DFT results

Q: What does DFT (PBEsol) give for Ni12SnSi3 (space group P4/mmm)?
A: The lowest zone-centre optic mode frequency (negative when imaginary) is 84.58 cm^-1.

Task: estimate the DFT (r2SCAN) result for Pt2AuIn (space group P4/mmm).
Answer: lowest zone-centre optic mode frequency (negative when imaginary) 84.73 cm^-1

Q: What does DFT (PBEsol) give for HfRu4Zn2Ge (space group P4/mmm)?
A: The lowest zone-centre optic mode frequency (negative when imaginary) is 89.68 cm^-1.

Q: What does DFT (PBEsol) give for Mo3Co3Al2 (space group R32) (at a pressure of 12 GPa)?
A: The lowest zone-centre optic mode frequency (negative when imaginary) is 79.87 cm^-1.